First-principles data

## SrMgAg2Zn2 [P-3m1]
DFT (PBEsol) results
cell volume V (Z = 1): 126.4 Å³

## La3TaSe7 [No. 63]
SevenNet-l3i5 (machine-learned potential) results
unit-cell volume (44 atoms): 1253 Å³

## RbVO3 (rubidium metavanadate) [No. 57]
HSE06 hybrid DFT results
unit cell volume: 358.2 Å³
number of formula units Z: 4

## Sn2IrO6 [No. 136]
r2SCAN meta-GGA results
unit cell volume (18 atoms): 210.4 Å³

## CaPb2Te3 [No. 71]
DFT-LDA results
unit cell volume (12 atoms): 387.5 Å³

## K3P (tripotassium phosphide) [No. 194]
DFT-LDA results
unit cell volume (8 atoms): 252.1 Å³

## CaI2 (calcium diiodide) [No. 58]
DFT (PBEsol) results
unit-cell volume: 239.3 Å³
number of formula units Z: 2

## LiEuPSe4 [No. 40]
DFT (PBE) results
unit cell volume (Z = 4): 733.3 Å³

## CaRu2Ga3 [No. 191]
OFR2 results
volume of the unit cell (Z = 1): 102.7 Å³

## rutile GeO2 [P42/mnm]
r2SCAN meta-GGA results
cell volume: 55.86 Å³
number of formula units Z: 2
volume per atom: 9.310 Å³

## W4Nb3Mo [No. 8]
DFT (PBEsol) results
volume of the conventional unit cell: 259.1 Å³
number of formula units Z: 2

## ordered In0.5Ga0.5Se0.5Te0.5 [No. 160]
DFT-LDA results
unit cell volume (hexagonal axes): 342.0 Å³
number of atoms in the cell: 12

## Hf4In2AlN2 [No. 194]
r²SCAN+rVV10 results
unit cell volume: 303.7 Å³
number of atoms in the cell: 18

## Pb2ZrSnO6 [Fm-3m]
MACE-MPA-0 (machine-learned potential) results
volume of the conventional unit cell (40 atoms): 576.9 Å³
volume per atom: 14.42 Å³

## ordered Cd0.6Hg0.4Se [No. 160]
r2SCAN meta-GGA results
cell volume (hexagonal axes): 873.8 Å³
number of atoms in the cell: 30

## In6GaSb7 [No. 146]
vdW-DF3-opt1 results
volume of the conventional unit cell (hexagonal axes): 1426 Å³
number of atoms in the cell: 42
volume per atom: 33.96 Å³